Zn$_2$InO$_2$(BO$_3$) (Pbam); r²SCAN; calculated band gap: 2.66 eV
chromium(III) telluride (Cr$_2$Te$_3$) (R$\bar{3}$); HSE; calculated band gap: 0.00 eV
NiRh2Te4 (Fd-3m); HSE; calculated band gap: 0.00 eV
tavorite-type lithium cobalt fluorosulfate; r2SCAN+U; calculated band gap: 3.76 eV
Sc4TeSe5 (C2), +3.6% uniaxial strain along [100]; DD-RSH-CAM; calculated band gap: 1.82 eV
AlTiPN$_4$ (R3); HSE; calculated band gap: 3.24 eV
Sn$_5$STe$_4$ (C2/m), fixed Ge$_5$STe$_4$ cell; r²SCAN; calculated band gap: 0.00 eV
Sc$_3$Hf$_4$TaN$_8$ (R$\bar{3}$m); HSE; calculated band gap: 0.00 eV
monazite terbium orthophosphate; HSE (remark: 4f levels left out); calculated band gap: 7.77 eV
BaPd$_8$P$_2$ (C2/m); r²SCAN; calculated band gap: 0.00 eV
CaGeO3 perovskite (Pnma), -0.75% biaxial strain in the (100) plane; HISS; calculated band gap: 4.98 eV
Rb$_3$GaF$_6$ (Fm$\bar{3}$m); r2SCAN+rVV10; calculated band gap: 6.85 eV
K$_3$TmSc$_2$S$_6$ (C2/m); r²SCAN (remark: 4f levels left out); calculated band gap: 2.30 eV
AgPdCl$_3$ (C2/m); HSE; calculated band gap: 1.99 eV
RbZnI$_3$ (001) (C2/m), film thickness 17.5 Å; GGA-PBEsol; calculated band gap: 3.14 eV
C$_{14}$H$_{14}$CoN$_2$O$_4$ (P$\bar{1}$); HSE; calculated band gap: 2.91 eV
B$_4$PAsSb$_2$ (R3m), under uniaxial strain of -1% in the [11$\bar{2}$0] direction; DSH; calculated band gap: 0.95 eV
MgZn$_7$Se$_8$ (F$\bar{4}$3m); HSE; calculated band gap: 2.42 eV
Hg$_4$MgS$_4$Te (Imm2); GGA-PBEsol; calculated band gap: 0.00 eV
C$_3$H$_{11}$NO$_7$P$_2$Zn (P$\bar{1}$); HSE; calculated band gap: 6.96 eV
CaIr$_4$In$_2$Ge$_4$ (I$\bar{4}$2m); HSE; calculated band gap: 0.33 eV
Ca$_2$RuH$_6$ (Fm$\bar{3}$m); HSE; calculated band gap: 3.91 eV
CaCdSe$_2$ (R$\bar{3}$m), fixed CaMgSe$_2$ cell; HSE; calculated band gap: 2.80 eV
platinum(IV) sulfide (PtS$_2$) (P6$_3$mc); rMGGAC; calculated band gap: 1.32 eV [observed: PtS2 (P-3m1): band gap = 0.95 eV (layer-type structure)]
Sr$_{10}$O(PO$_4$)$_6$ (P3); HSE; calculated band gap: 4.26 eV
AuAs$_2$ (Pa$\bar{3}$); HSE; calculated band gap: 0.00 eV
La(SH)2Br (P21/m); HSE; calculated band gap: 3.68 eV
Na$_2$ScBiSe$_2$S$_2$ (P2/m), under biaxial strain of +1% in the (001) plane; HSE; calculated band gap: 2.38 eV
YAgO$_2$ (P6$_3$/mmc); M08-SO; calculated band gap: 6.60 eV
Cs$_3$CoI$_5$ (Pnma); HSE; calculated band gap: 3.28 eV
Cu$_2$GeSe$_2$Te (Imm2); GGA-PBEsol; calculated band gap: 0.00 eV
ZrTiW$_2$N$_5$ (R3m); r²SCAN; calculated band gap: 0.00 eV